## cubic NbCo2Sn
HISS results
density of states within about 0.2 eV of the Fermi level: 0.191 states/eV per atom
spin polarisation near the Fermi level: 92.08 %
largest spin moment on one atom: 1.661 μB

## LuTe (P-6m2)
HISS results
density of states within about 0.2 eV of the Fermi level: 0.832 states/eV per atom
mean Fermi velocity: 4.558 10⁵ m/s

## rhombohedral elemental phosphorus, (0001) in-plane biaxial strain of -3%, no out-of-plane cell relaxation
HSE06+D3(BJ) results
density of states within about 0.2 eV of the Fermi level: 0.161 states/eV per atom
mean Fermi velocity: 8.094 10⁵ m/s

## VPt3 (No. 139), at the lattice parameters of VAg3
DFT (LDA) results
density of states within about 0.2 eV of the Fermi level: 1.045 states/eV per atom
mean Fermi velocity: 2.664 10⁵ m/s
spin polarisation near the Fermi level: 24.13 %
largest spin moment on one atom: 0.430 μB
magnetocrystalline anisotropy (positive for an easy axis): 0.022 meV/atom
magnetocrystalline anisotropy per volume (positive for an easy axis): 0.225 MJ/m³
lab value: unstrained VPt3 (phase not stated): ordered moment 1 μB (for V, 1.7 K, atomically ordered)

## AlB2-type ScB2 (P6/mmm), +3% uniaxial strain along [0001], other dimensions held
DFT-r2SCAN results
density of states within about 0.2 eV of the Fermi level: 0.301 states/eV per atom
mean Fermi velocity: 6.188 10⁵ m/s
energy relative to the unstrained cell: 10.87 meV/atom
uniaxial stress, positive in tension: 11.12 GPa

## Zr4CN3 (No. 6)
DFT-PBEsol results
density of states within about 0.2 eV of the Fermi level: 0.366 states/eV per atom
shear modulus (Hill average): 41.78 GPa
Young's modulus (Hill average): 117.2 GPa
Poisson's ratio (Hill average): 0.403
longitudinal speed of sound in a polycrystal: 6.333 km/s
transverse speed of sound in a polycrystal: 2.552 km/s

## C54 titanium disilicide, +2.4% [001] uniaxial strain
DFT (LDA) results
density of states within about 0.2 eV of the Fermi level: 0.396 states/eV per atom

## alpha-Sr2VO4 (No. 139), (100)-plane biaxial strain: -1%
OFR2 results
density of states within about 0.2 eV of the Fermi level: 0.323 states/eV per atom
spin polarisation near the Fermi level: 85.13 %
largest spin moment on one atom: 0.839 μB